DFT results

crystal & space group & system & method & remark & result \\
\hline
MgGaAlTeSe3 & P1 & electrons & HSE06 + spin-orbit coupling & - & largest ratio of power factor to scattering time at room temperature 5.1 ×10¹⁰ W/(m K² s); largest ratio of power factor to scattering time at 600 K 17 ×10¹⁰ W/(m K² s); largest ratio of power factor to scattering time at 900 K 33 ×10¹⁰ W/(m K² s) \\
Ga$_2$GeO$_5$ & Cmcm & p-type carriers & HSE06 + spin-orbit coupling & - & largest ratio of power factor to scattering time at room temperature 16 ×10¹⁰ W/(m K² s); largest ratio of power factor to scattering time at 600 K 39 ×10¹⁰ W/(m K² s); largest ratio of power factor to scattering time at 900 K 51 ×10¹⁰ W/(m K² s) \\
SnP$_2$Se$_3$S$_3$ & R3 & electrons as charge carriers & r2SCAN + spin-orbit coupling & The undoped crystal's own electrons and holes change the coefficient by 10 μV/K or more up to 10¹⁸ per cm³ at 900 K, and the second set's often at heavier doping and lower temperature too. Those values hang on the gap, and on giving electrons and holes the same relaxation time. r2SCAN usually makes a gap too narrow. HSE06 gives these bands a gap of 1.51 eV & largest ratio of power factor to scattering time at room temperature 12 ×10¹⁰ W/(m K² s); largest ratio of power factor to scattering time at 600 K 23 ×10¹⁰ W/(m K² s); largest ratio of power factor to scattering time at 900 K 27 ×10¹⁰ W/(m K² s) \\
K2CuP & Cmcm & holes & HSE06 + spin-orbit coupling & - & largest ratio of power factor to scattering time at room temperature 8.6 ×10¹⁰ W/(m K² s); largest ratio of power factor to scattering time at 600 K 18 ×10¹⁰ W/(m K² s); largest ratio of power factor to scattering time at 900 K 25 ×10¹⁰ W/(m K² s) \\
CaMg$_2$CrN$_4$ & Pmn2$_1$ & electrons as charge carriers & HSE06 + spin-orbit coupling & - & largest ratio of power factor to scattering time at room temperature 18 ×10¹⁰ W/(m K² s); largest ratio of power factor to scattering time at 600 K 34 ×10¹⁰ W/(m K² s); largest ratio of power factor to scattering time at 900 K 41 ×10¹⁰ W/(m K² s) \\
C$_{12}$H$_{12}$Br$_2$CdN$_2$O$_2$ & P$\bar{1}$ & electrons as charge carriers & HSE06 + spin-orbit coupling & - & largest ratio of power factor to scattering time at room temperature 5.8 ×10¹⁰ W/(m K² s); largest ratio of power factor to scattering time at 600 K 9.0 ×10¹⁰ W/(m K² s); largest ratio of power factor to scattering time at 900 K 10 ×10¹⁰ W/(m K² s) \\
Ti(TeO$_3$)$_2$ & P2$_1$/c & p-type carriers & r2SCAN + spin-orbit coupling & - & largest ratio of power factor to scattering time at room temperature 18 ×10¹⁰ W/(m K² s); largest ratio of power factor to scattering time at 600 K 32 ×10¹⁰ W/(m K² s); largest ratio of power factor to scattering time at 900 K 35 ×10¹⁰ W/(m K² s) \\
HoNiBi & F$\bar{4}$3m & electrons as charge carriers & HSE06 hybrid DFT & - & largest ratio of power factor to scattering time at room temperature 21 ×10¹⁰ W/(m K² s); largest ratio of power factor to scattering time at 600 K 51 ×10¹⁰ W/(m K² s); largest ratio of power factor to scattering time at 900 K 86 ×10¹⁰ W/(m K² s) \\
Y$_3$GaO$_6$ & Cmc2$_1$ & electrons as charge carriers & r2SCAN + spin-orbit coupling & - & largest ratio of power factor to scattering time at room temperature 2.8 ×10¹⁰ W/(m K² s); largest ratio of power factor to scattering time at 600 K 7.5 ×10¹⁰ W/(m K² s); largest ratio of power factor to scattering time at 900 K 13 ×10¹⁰ W/(m K² s) \\
CaZn(AsO4)(OH) & P212121 & electrons & r2SCAN + spin-orbit coupling & - & largest ratio of power factor to scattering time at room temperature 2.7 ×10¹⁰ W/(m K² s); largest ratio of power factor to scattering time at 600 K 7.4 ×10¹⁰ W/(m K² s); largest ratio of power factor to scattering time at 900 K 13 ×10¹⁰ W/(m K² s) \\
ABW-type CsAlSiO$_4$ & - & electrons as charge carriers & HSE06 + spin-orbit coupling & - & largest ratio of power factor to scattering time at room temperature 2.7 ×10¹⁰ W/(m K² s); largest ratio of power factor to scattering time at 600 K 7.5 ×10¹⁰ W/(m K² s); largest ratio of power factor to scattering time at 900 K 14 ×10¹⁰ W/(m K² s) \\
NbNiTe$_5$ & Cmcm & electrons as charge carriers & HSE06 + spin-orbit coupling & - & largest ratio of power factor to scattering time at 900 K 0.00074 ×10¹⁰ W/(m K² s) \\
Li$_4$Ba$_3$Sb$_4$ & Immm & p-type carriers & HSE06 + spin-orbit coupling & - & largest ratio of power factor to scattering time at room temperature 7.1 ×10¹⁰ W/(m K² s); largest ratio of power factor to scattering time at 600 K 17 ×10¹⁰ W/(m K² s); largest ratio of power factor to scattering time at 900 K 22 ×10¹⁰ W/(m K² s) \\
α-quartz-type BAsO$_4$ & - & p-type carriers & r2SCAN + spin-orbit coupling & The holes are so heavy that they may hop rather than move in bands, which the calculation assumes & largest ratio of power factor to scattering time at room temperature 21 ×10¹⁰ W/(m K² s); largest ratio of power factor to scattering time at 600 K 20 ×10¹⁰ W/(m K² s); largest ratio of power factor to scattering time at 900 K 19 ×10¹⁰ W/(m K² s) \\
chalcopyrite CdGeP$_2$ & - & electrons as charge carriers & r2SCAN + spin-orbit coupling & - & maximum power factor divided by relaxation time at room temperature with a Seebeck coefficient magnitude of at least 100 μV/K 11 ×10¹⁰ W/(m K² s) \\
Ba2LaInO5 & Cmc21 & electrons & HSE06 + spin-orbit coupling & - & largest ratio of power factor to scattering time at room temperature 2.6 ×10¹⁰ W/(m K² s); largest ratio of power factor to scattering time at 600 K 7.2 ×10¹⁰ W/(m K² s); largest ratio of power factor to scattering time at 900 K 13 ×10¹⁰ W/(m K² s) \\
zinc-blende HgSe & - & electrons as charge carriers & r2SCAN + spin-orbit coupling & The undoped crystal's own electrons and holes change the coefficient by 10 μV/K or more up to 10¹⁸ per cm³ at 300 K, up to 10¹⁹ at 600 K and up to 10¹⁹ at 900 K, and the second set's often at heavier doping and lower temperature too. Those values hang on the overlap, and on giving electrons and holes the same relaxation time. r2SCAN can close a real gap. HSE06 gives these bands no gap & largest ratio of power factor to scattering time at room temperature 1.2 ×10¹⁰ W/(m K² s); largest ratio of power factor to scattering time at 600 K 3.1 ×10¹⁰ W/(m K² s); largest ratio of power factor to scattering time at 900 K 5.8 ×10¹⁰ W/(m K² s) \\
K$_2$NaInAs$_2$ & Ibam & p-type carriers & HSE06 + spin-orbit coupling & - & largest ratio of power factor to scattering time at room temperature 6.1 ×10¹⁰ W/(m K² s); largest ratio of power factor to scattering time at 600 K 12 ×10¹⁰ W/(m K² s); largest ratio of power factor to scattering time at 900 K 16 ×10¹⁰ W/(m K² s) \\
Ba2MgGa2P4 & C2/m & electrons & r2SCAN + spin-orbit coupling & The undoped crystal's own electrons and holes change the coefficient by 10 μV/K or more up to 10¹⁸ per cm³ at 600 K and up to 10¹⁹ at 900 K, and the second set's often at heavier doping and lower temperature too. Those values hang on the gap, and on giving electrons and holes the same relaxation time. r2SCAN usually makes a gap too narrow. HSE06 gives these bands a gap of 0.91 eV & largest ratio of power factor to scattering time at room temperature 19 ×10¹⁰ W/(m K² s); largest ratio of power factor to scattering time at 600 K 35 ×10¹⁰ W/(m K² s); largest ratio of power factor to scattering time at 900 K 44 ×10¹⁰ W/(m K² s) \\
Pb2CdO2Cl2 & C2/m & electrons & HSE06 + spin-orbit coupling & - & largest ratio of power factor to scattering time at room temperature 6.3 ×10¹⁰ W/(m K² s); largest ratio of power factor to scattering time at 600 K 16 ×10¹⁰ W/(m K² s); largest ratio of power factor to scattering time at 900 K 25 ×10¹⁰ W/(m K² s) \\
RbAlF$_4$ & P4/mmm & electrons as charge carriers & r2SCAN + spin-orbit coupling & - & largest ratio of power factor to scattering time at room temperature 3.0 ×10¹⁰ W/(m K² s); largest ratio of power factor to scattering time at 600 K 8.3 ×10¹⁰ W/(m K² s); largest ratio of power factor to scattering time at 900 K 15 ×10¹⁰ W/(m K² s) \\
BeAs$_2$ & P2$_1$/c & electrons as charge carriers & HSE06 + spin-orbit coupling & - & largest ratio of power factor to scattering time at room temperature 19 ×10¹⁰ W/(m K² s); largest ratio of power factor to scattering time at 600 K 38 ×10¹⁰ W/(m K² s); largest ratio of power factor to scattering time at 900 K 54 ×10¹⁰ W/(m K² s) \\
Cs$_3$Ta(O$_2$)$_4$ & I$\bar{4}$2m & p-type carriers & r2SCAN + spin-orbit coupling & The holes are so heavy that they may hop rather than move in bands, which the calculation assumes & largest ratio of power factor to scattering time at room temperature 7.3 ×10¹⁰ W/(m K² s); largest ratio of power factor to scattering time at 600 K 7.1 ×10¹⁰ W/(m K² s); largest ratio of power factor to scattering time at 900 K 6.2 ×10¹⁰ W/(m K² s) \\
wurtzite BeO & P63mc & holes & r2SCAN + spin-orbit coupling & - & largest ratio of power factor to scattering time at room temperature 17 ×10¹⁰ W/(m K² s); largest ratio of power factor to scattering time at 600 K 45 ×10¹⁰ W/(m K² s); largest ratio of power factor to scattering time at 900 K 71 ×10¹⁰ W/(m K² s) \\
K$_2$MgF$_4$ & I4/mmm & p-type carriers & r2SCAN + spin-orbit coupling & The holes are so heavy that they may hop rather than move in bands, which the calculation assumes & largest ratio of power factor to scattering time at room temperature 8.0 ×10¹⁰ W/(m K² s); largest ratio of power factor to scattering time at 600 K 12 ×10¹⁰ W/(m K² s); largest ratio of power factor to scattering time at 900 K 15 ×10¹⁰ W/(m K² s) \\
Zn$_4$P$_6$ON$_{12}$ & I$\bar{4}$3m & p-type carriers & r2SCAN + spin-orbit coupling & - & largest ratio of power factor to scattering time at room temperature 24 ×10¹⁰ W/(m K² s); largest ratio of power factor to scattering time at 600 K 34 ×10¹⁰ W/(m K² s); largest ratio of power factor to scattering time at 900 K 38 ×10¹⁰ W/(m K² s) \\
La$_3$SbO$_7$ & Cmcm & p-type carriers & r2SCAN + spin-orbit coupling & - & largest ratio of power factor to scattering time at room temperature 7.7 ×10¹⁰ W/(m K² s); largest ratio of power factor to scattering time at 600 K 16 ×10¹⁰ W/(m K² s); largest ratio of power factor to scattering time at 900 K 18 ×10¹⁰ W/(m K² s) \\
BaCaZr2O6 & Imm2 & electrons & HSE06 + spin-orbit coupling & - & largest ratio of power factor to scattering time at room temperature 15 ×10¹⁰ W/(m K² s); largest ratio of power factor to scattering time at 600 K 47 ×10¹⁰ W/(m K² s); largest ratio of power factor to scattering time at 900 K 80 ×10¹⁰ W/(m K² s) \\
Zn2TiF8 & C2/m & holes & HSE06 + spin-orbit coupling & - & largest ratio of power factor to scattering time at room temperature 24 ×10¹⁰ W/(m K² s); largest ratio of power factor to scattering time at 600 K 40 ×10¹⁰ W/(m K² s); largest ratio of power factor to scattering time at 900 K 47 ×10¹⁰ W/(m K² s) \\
Ba$_2$ZnSbN & P2$_1$/m & p-type carriers & HSE06 + spin-orbit coupling & - & largest ratio of power factor to scattering time at room temperature 10 ×10¹⁰ W/(m K² s); largest ratio of power factor to scattering time at 600 K 23 ×10¹⁰ W/(m K² s); largest ratio of power factor to scattering time at 900 K 33 ×10¹⁰ W/(m K² s) \\
MgZn$_2$Te$_3$ & Cc & p-type carriers & HSE06 + spin-orbit coupling & - & largest ratio of power factor to scattering time at room temperature 6.4 ×10¹⁰ W/(m K² s); largest ratio of power factor to scattering time at 600 K 18 ×10¹⁰ W/(m K² s); largest ratio of power factor to scattering time at 900 K 32 ×10¹⁰ W/(m K² s) \\
Sr$_2$Zn$_2$O$_2$SeS & P3m1 & p-type carriers & HSE06 + spin-orbit coupling & - & maximum power factor divided by relaxation time at 600 K with a Seebeck coefficient magnitude of at least 100 μV/K 7.5 ×10¹⁰ W/(m K² s) \\